Computed values

GaTe₂Tm [R3̄m, No. 166] | r2SCAN+rVV10 | volume of the unit cell (hexagonal axes): 358.7 Å³ | number of formula units Z: 3
AuCu [Pm3̄m, No. 221] | rSCAN | volume of the unit cell (2 atoms): 29.27 Å³ | volume per atom: 14.64 Å³
Ag₃HfNaTe₄ [P4̄3m, No. 215] | MACE-MPA-0 (machine-learned potential) | volume of the unit cell: 303.7 Å³ | number of atoms in the cell: 9
AsAuEu [P6₃/mmc, No. 194] | PBEsol | volume of the unit cell: 135.1 Å³ | number of atoms in the cell: 6
Ca₃O₈V₂ [C2/m, No. 12] | r2SCAN | volume of the unit cell (26 atoms): 335.1 Å³ | volume per atom: 12.89 Å³
Cd₃Mg₂S₄Se [R3m, No. 160] | PBE | volume of the unit cell (hexagonal axes): 769.0 Å³ | number of formula units Z: 3
Ru₂TaTi₃ [P4/mmm, No. 123] | r2SCAN+SOC | volume of the unit cell: 92.44 Å³ | number of atoms in the cell: 6
beta-cristobalite SiO2 [I-42d] | r2SCAN | volume of the unit cell: 180.4 Å³ | number of atoms in the cell: 12 | volume per atom: 15.03 Å³
rock-salt CaO [Fm3̄m, No. 225] | PET-MAD-S 1.6 (machine-learned potential) | volume of the unit cell: 110.5 Å³ | number of formula units Z: 4
CClLaN₂ [P2₁/m, No. 11] | r2SCAN | volume of the unit cell: 160.8 Å³ | number of formula units Z: 2 | volume per atom: 16.08 Å³
GaIn₃O₆ [R3, No. 146] | MACE-MPA-0 (machine-learned potential) | volume of the unit cell (hexagonal axes): 370.1 Å³ | number of formula units Z: 3
NbO₁₀Ta₂V [Pm, No. 6] | PET-OMat-S (machine-learned potential) | volume of the unit cell (Z = 1): 194.6 Å³